First-principles data

DFT-PBEsol predicts that BaGaInS4 [P4/nbm] has a volume of the unit cell of 359.3 Å³ and a number of formula units Z of 2.
r2SCAN+rVV10 predicts that rock-salt ThN [Fm-3m] has a volume of the conventional unit cell (8 atoms) of 137.0 Å³.
DFT (r2SCAN) predicts that cubic YAu2Al [Fm-3m] has a unit cell volume of 312.9 Å³, a number of formula units Z of 4 and a volume per atom of 19.55 Å³.
DFT (r2SCAN) predicts that orthorhombic La3AsS2 [Immm] has a cell volume V of 324.4 Å³ and a number of formula units Z of 2.
vdW-DF-cx gives rhombohedral RhTe2 [R-3m] a volume of the conventional unit cell (hexagonal axes) of 223.7 Å³ and a number of formula units Z of 3.
DFT (LDA) gives hexagonal ScSH [P-6m2] a unit cell volume of 34.88 Å³ and a number of atoms in the cell of 3.
DFT (r2SCAN) predicts that Ti2Zn3Al3 [Pmmm] has a unit-cell volume of 119.1 Å³ and a number of atoms in the cell of 8.
PET-OMat-S (machine-learned potential) gives tetragonal Mn3Au4 [I4/mmm] (remark: not the ground state) a conventional cell volume (14 atoms) of 233.5 Å³ and a volume per atom of 16.68 Å³.
PET-OMAD-S+D3(BJ) (machine-learned potential) predicts that cubic perovskite CsCdF3 [Pm-3m] has a unit cell volume of 86.96 Å³ and a number of atoms in the cell of 5.
SCAN+rVV10 predicts that tetragonal InGaN2 [P-4m2] has a volume of the conventional unit cell of 53.16 Å³, a number of formula units Z of 1 and a volume per atom of 13.29 Å³.
DFT-PBEsol gives cubic Ba2IrPdO6 [Fm-3m] (remark: not the ground state; doubtful) a cell volume V of 536.7 Å³ and a number of atoms in the cell of 40.
r2SCAN+rVV10 predicts that cubic TlI [F-43m] has a volume of the unit cell of 473.2 Å³ and a number of formula units Z of 4.
DFT (r2SCAN) predicts that orthorhombic Mo2PtCo [Pmm2] has a volume of the unit cell of 56.03 Å³, a number of atoms in the cell of 4 and a volume per atom of 14.01 Å³.
hybrid DFT (HSE06) predicts that trigonal ordered Mg0.5Cd0.5S0.5Te0.5 [P3m1] has a volume of the unit cell (4 atoms) of 116.5 Å³.
r2SCAN+rVV10 predicts that monoclinic AlI3 [P21/c] has a volume of the conventional unit cell (Z = 4) of 654.9 Å³.
DFT (r2SCAN) gives orthorhombic Ti2Ge3Si [Pmma] a unit cell volume of 187.2 Å³ and a number of formula units Z of 2.
r2SCAN+D4 predicts that orthorhombic ordered Cs0.25Rb0.5K0.25I [Cmmm] has a conventional cell volume of 803.5 Å³, a number of atoms in the cell of 16 and a volume per atom of 50.22 Å³.
DFT (r2SCAN) predicts that hexagonal Pd6Sn2Si [P-62m] has a unit-cell volume (Z = 1) of 144.8 Å³ and a volume per atom of 16.09 Å³.
DFT-PBE gives tetragonal Al4NP2Sb [P-4m2] a cell volume (8 atoms) of 155.6 Å³ and a volume per atom of 19.45 Å³.
DFT (r2SCAN) gives Mg3HgB6O13 [Cmm2] a unit cell volume of 867.6 Å³ and a number of formula units Z of 4.
PET-OMat-S (machine-learned potential) gives rhombohedral Fe2Co3Ni2 [R3m] a unit cell volume (hexagonal axes, 21 atoms) of 232.3 Å³ and a volume per atom of 11.06 Å³.
PET-OMat-S (machine-learned potential) predicts that orthorhombic ordered Hf0.25Ti0.75Si0.5Ge0.5 [Fmmm] has a unit-cell volume of 520.3 Å³ and a number of atoms in the cell of 32.
PET-MAD-S 1.6+D3(BJ) (machine-learned potential) gives trigonal BaCa2Bi2 [P-3m1] a unit cell volume (5 atoms) of 200.9 Å³.
PBE0 predicts that hcp Gd [P63/mmc] has a cell volume (2 atoms) of 69.74 Å³.